Computed values

At the B3PW91 level, Be2HgZnS4 (P3m1) shows a calculated Eg (direct) of 2.450 eV.
According to HSE06, monoclinic MoInO4F (C2/m) (at 6 GPa) has a calculated Eg (direct) of 5.289 eV.
At the r2SCAN level, monoclinic ordered K0.5Rb0.5TlO (Cm) (-1.6% biaxial strain in the (010) plane) shows a calculated Eg (direct) of 2.053 eV.
According to HSE06, tetragonal SrC2 (I4/mmm) (-4.5% biaxial strain in the (001) plane, other dimensions held) has a calculated Eg (direct) of 3.535 eV, an energy relative to the unstrained structure of 33.28 meV/atom and a direction-averaged in-plane stress σip (positive for tension) of -6.961 GPa.
According to HSE06, tetragonal Pb2MgCaP4 (I-4) has a calculated Eg (direct) of 1.161 eV and a reciprocal of the direction-averaged inverse hole effective mass of 0.338 m₀.
At the r2SCAN level, tetragonal Be2Cd2MgTe5 (I-4m2) shows a calculated Eg (direct) of 2.110 eV.
According to HSE06, rhombohedral GeC (R3m) has a calculated Eg (direct) of 4.275 eV.
According to HSE06, tetragonal ordered GaAs0.5Sb0.5 (P-4m2) has a calculated Eg (direct) of 0.804 eV. Experiment gives GaAs0.5Sb0.5 (alloy, F-43m) a band gap of 0.81 eV.
At the GW (G0W0@r2SCAN) level, In3Ga4AlP8 (Pm) shows a calculated Eg (direct) of 1.850 eV and a median optical transition energy of 5.328 eV.
At the HISS level, trigonal In2Sc3YN6 (P3m1) (+3% biaxial strain in the (10-10) plane) shows a calculated Eg (direct) of 2.450 eV, an energy relative to the unstrained structure of 28.71 meV/atom and a direction-averaged in-plane stress σip (positive for tension) of 11.98 GPa.
At the DD-r2SCANH level, monoclinic AuRbCs3I2Cl (Pm) shows a calculated Eg (direct) of 5.442 eV.
At the r2SCAN level, monoclinic Sc3Cd3As3SeS2 (Cm) shows a calculated Eg (direct) of 2.227 eV.